Calculated properties

## Hf2ZrN4 in R-3m, rhombohedral, temperature: 300
r²SCAN results
maximum directional lattice thermal conductivity at 300 K from the Boltzmann transport equation with r2SCAN: 7.33 W m-1 K-1
mean κ_lat at 300 K with no phonon–isotope scattering (r2SCAN phonon BTE): 6.73 W m-1 K-1
r2SCAN BTE 4ph share of heat-carrying phonon scattering at T = 300 K: 12.5 %
cutoff MFP giving half of the total lattice thermal conductivity at 300 K by the BTE with the r2SCAN meta-GGA: 19.9 nm
aa component of the lattice thermal conductivity tensor at 300 K (BTE with r2SCAN force constants): 7.33 W m-1 K-1
κ_lat,b (300 K, BTE, r2SCAN): 7.33 W m-1 K-1

## Y3Ru2Pd in P4/mmm, tetragonal
r²SCAN results
resistivity–mean free path product along the worst axis: 17.8 ×10⁻¹⁶ Ω m²

## AlB2-type niobium diboride in P6/mmm, hexagonal, In_{Nb} defect, 1 in 8
r²SCAN results
electronic density of states near the Fermi level (within about 0.4 eV): 0.342 states/eV per atom

## LaBi3Te6 in P21/m, monoclinic, (001) face
r2SCAN+rVV10 results
surface energy γ: 0.4 J/m2

## TiCrSn2O8 in Immm, orthorhombic
PET-OMat-S (machine-learned potential) results
highest zone-center phonon frequency of the computed cell: 748.0 cm-1

## PdAu2Bi6 in P21/c, monoclinic
r2SCAN+rVV10 results
Pd 4d projected DOS at the Fermi level (states/eV per Pd atom): 0.20
Au 5d projected DOS at the Fermi level (states/eV per Au atom): 0.11
Bi 6s projected DOS at the Fermi level (states/eV per Bi atom): 0.038
Bi 6p projected DOS at the Fermi level (states/eV per Bi atom): 0.55

## Ta5Mo4Pd in P4/mmm
r²SCAN results
R at λ = 450 nm: 51 %
R at λ = 550 nm: 56 %
R at λ = 633 nm: 60 %
R at λ = 650 nm: 60 %

## Cu4MnSi2S7 in C2, at 300 K
r²SCAN results
κL ∥ a (within one 100 nm grain): 2.0 W m-1 K-1
lattice thermal conductivity κL of an individual 100 nm crystallite along the b axis: 1.9 W m-1 K-1
single-grain lattice thermal conductivity κl (c axis, 100 nm grain): 1.8 W m-1 K-1